Sr<sub>8</sub>Ir<sub>2</sub>In [C2/m] by DFT (r2SCAN) → average net Bader charge per Sr atom 1.04 e, average net Bader charge per Ir atom -2.95 e, average net Bader charge per In atom -2.45 e
I41/amd Sn(100) on Fd-3m ZnAl2O4(111) by r2SCAN+rVV10 → shortest interatomic distance across the interface 2.20 angstrom
Sc4FeRh3 [I4/mmm] by DFT (r2SCAN) → lattice parameter a 4.504 angstrom, c-axis lattice parameter 12.72 angstrom
HfZr<sub>3</sub>Nb [P-1] by DFT (r2SCAN) → heat of formation 0.07 eV per atom